Simulation summary

| compound | symmetry | method | result |
|---|---|---|---|
| Ga6InN4Sb3 | Cm, monoclinic | DFT-PBEsol | cell volume 506.8 Å³; number of formula units Z 2 |
| Ta2GeSi3 | P4mm, tetragonal | DFT-PBEsol | cell volume V 88.58 Å³; number of formula units Z 1 |
| Cu2AuMg | I-4m2, tetragonal | EAM (force field) | unit cell volume (8 atoms) 125.4 Å³ |
| GaAl3N2As2 | Cmm2, orthorhombic | DFT-PBE | conventional cell volume 261.1 Å³; number of formula units Z 2 |
| RhCs2AsH6 | P-3m1, trigonal | DFT (r2SCAN) | unit cell volume 191.2 Å³; number of formula units Z 1 |
| LaPtNi | Imma | DFT-PBEsol | unit cell volume (12 atoms) 212.2 Å³; volume per atom 17.69 Å³ |
| Cu2RuO3 | P1 | DFT (r2SCAN) | unit cell volume (Z = 13) 906.4 Å³ |
| Zn12Ag3IrRh8 | I4/mmm, tetragonal | DFT (r2SCAN) | unit cell volume (Z = 2) 657.1 Å³ |
| tetragonal rutile SnO2 | - | PET-OMat-S (machine-learned potential) | unit cell volume 75.76 Å³; number of atoms in the cell 6 |
| PbZn2BeTe4 | P-42m, tetragonal | TM | cell volume 242.2 Å³; number of atoms in the cell 8 |
| TlAgIrF6 | C2 | DFT (r2SCAN) | volume of the unit cell (18 atoms) 334.6 Å³; volume per atom 18.59 Å³ |
| Cu2MgSe2 | R-3m, rhombohedral | PET-OMAD-S (machine-learned potential) | unit cell volume (hexagonal axes, Z = 3) 264.4 Å³ |
| PbAg2Si | P63/mmc, hexagonal | DFT-PBEsol | unit-cell volume 172.3 Å³; number of formula units Z 2 |
| B2NSb | R3m, rhombohedral | DFT (LDA) | unit cell volume (hexagonal axes) 279.3 Å³; number of atoms in the cell 24 |
| WLi2O4 | Cmcm, orthorhombic | DFT-PBE | unit cell volume 346.6 Å³; number of atoms in the cell 28; volume per atom 12.38 Å³ |
| Ag2Se | P-3m1 | SevenNet-0 (machine-learned potential) | unit cell volume 62.74 Å³; number of formula units Z 1; volume per atom 20.91 Å³ |
| Sc2RuNi | P4/mmm | DFT-PBEsol | unit cell volume (Z = 1) 62.25 Å³; volume per atom 15.56 Å³ |
| CdMgS2 | P-4m2, tetragonal | TPSS | unit-cell volume 97.97 Å³; number of formula units Z 1; volume per atom 24.49 Å³ |
| FeMn2Cl6 | Pnnm, orthorhombic | hybrid DFT (HSE06) | volume of the conventional unit cell (18 atoms) 400.9 Å³ |
| LiLaC2N4 | P21/m, monoclinic | DFT (r2SCAN) | conventional cell volume (16 atoms) 200.3 Å³ |
| SnPTe3 | C2/m | optB88-vdW | unit cell volume 700.9 Å³; number of atoms in the cell 20 |
| pyrochlore Ti2Y2O7 | Fd-3m, cubic | DFT (r2SCAN) | cell volume 1029 Å³; number of formula units Z 8 |
| Mo2Au2O7 | P-1, triclinic | hybrid DFT (HSE06) | unit cell volume 363.5 Å³; number of atoms in the cell 22 |
| Co2PtNi | Cmmm | DFT-PBE | unit cell volume (Z = 2) 98.86 Å³ |
| Y2SiO4Se | Pbcm, orthorhombic | hybrid DFT (HSE06) | conventional cell volume 448.6 Å³; number of formula units Z 4; volume per atom 14.02 Å³ |
| GaIn2PAs2 | Imm2, orthorhombic | DFT-PBE | cell volume (12 atoms) 318.3 Å³ |
| CrNb2B2 | P4/mbm, tetragonal | DFT (r2SCAN) | conventional cell volume (Z = 2) 114.2 Å³ |
| AuBa2 | P-3m1, trigonal | DFT (r2SCAN) | cell volume V (Z = 1) 151.6 Å³ |
| TaLiO3 | Pnna, orthorhombic | DFT (r2SCAN) | unit cell volume 221.4 Å³; number of atoms in the cell 20 |
| CuNiPdY3Si3 | P-6, hexagonal | DFT-PBEsol | unit-cell volume 154.8 Å³; number of atoms in the cell 9 |
| NbKO2F2 | P21/m, monoclinic | r2SCAN+rVV10 | unit cell volume 192.6 Å³; number of atoms in the cell 12; volume per atom 16.05 Å³ |
| Mg2AsN3 | Cmc21, orthorhombic | MS-B86bl | unit cell volume 296.2 Å³; number of formula units Z 4 |